| Formula | Space group | Functional | Result |
|---|---|---|---|
| monoclinic niobium dioxide fluoride | Cc | r2SCAN+D3(BJ) | conventional cell volume 225.5 Å³; number of formula units Z 4; volume per atom 14.09 Å³ |
| monoclinic NaCaNi$_{2}$Ti$_{8}$N$_{12}$ | C2/m | DFT (r2SCAN) | volume of the conventional unit cell 511.7 Å³; number of atoms in the cell 48 |
| monoclinic Pb$_{2}$CaB$_{2}$Se$_{6}$ | C2/m | DFT-PBEsol | unit cell volume 559.9 Å³; number of atoms in the cell 22; volume per atom 25.45 Å³ |
| rhombohedral HgSiO$_{3}$ | R32 | SevenNet-l3i5 (machine-learned potential) | cell volume V (hexagonal axes, 30 atoms) 329.2 Å³ |
| tetragonal BaMg$_{2}$Fe$_{2}$Cu$_{2}$P$_{4}$ | I4mm | DFT (r2SCAN) | volume of the unit cell 370.5 Å³; number of formula units Z 2 |
| orthorhombic La$_{2}$OTe$_{2}$ | Ibam | SCAN+rVV10 | unit-cell volume (Z = 4) 562.5 Å³ |
| orthorhombic zinc metagermanate | Amm2 | DFT-PBEsol | unit cell volume (10 atoms) 142.5 Å³; volume per atom 14.25 Å³ |
| rhombohedral Ti$_{2}$CSn | R$\bar{3}$m | hybrid DFT (HSE06) | unit cell volume (hexagonal axes) 178.1 Å³; number of atoms in the cell 12 |